crystal & symmetry & method & result \\
\hline
ordered AlP$_{0.5}$As$_{0.5}$ & Pmn2$_{1}$, orthorhombic & DFT (PBE) & cell volume 177.6 Å³; number of atoms in the cell 8 \\
Pd$_{3}$CoSi$_{8}$ & Cmmm, orthorhombic & r²SCAN+SOC & cell volume 358.1 Å³; number of formula units Z 2; volume per atom 14.92 Å³ \\
Al$_{2}$Lu$_{3}$F$_{15}$ & R-3c, rhombohedral & DFT (r2SCAN) & cell volume (hexagonal axes) 1769 Å³; number of atoms in the cell 120 \\
BaPtZn & P63/mmc & r²SCAN-L & cell volume 158.1 Å³; number of formula units Z 2 \\
YGe$_{2}$ & P6/mmm, hexagonal & DFT (r2SCAN) & cell volume 64.60 Å³; number of formula units Z 1; volume per atom 21.53 Å³ \\
Pt3Cu4 & R3m & DFT (PBEsol) & cell volume (hexagonal axes, Z = 3) 276.8 Å³ \\
CuBaSF & P4/nmm, tetragonal & DFT (PBEsol) & cell volume 145.8 Å³; number of atoms in the cell 8 \\
Ga$_{4}$SrBa & P6/mmm, hexagonal & DFT (r2SCAN) & cell volume 163.3 Å³; number of formula units Z 1 \\